First-principles data

Calculations on Na2 S4 Ti1 U1 in P2/m, #10 with r²SCAN yield a net magnetization of 0.00 μ_B/atom. Calculations on Ga3 Sb2 in P-3m1, #164 with HSE (remark: doubtful: it includes the strain energy of another functional's geometry) yield an E_f of 0.03 eV atom⁻¹. With r²SCAN, we obtain for La3 Pt8 Sn1 in R3m, #160 an E_f of -1.00 eV atom⁻¹. Calculations on strontium oxide (SrO) in P63/mmc, #194 with r²SCAN yield a conduction-band effective mass parallel to the ab plane of 0.38 m_0 and a conduction-band effective mass along c of 0.53 m_0. Experiment gives SrO (Fm-3m) an electron mass of 0.77 m_e (polaron, Hall mobility).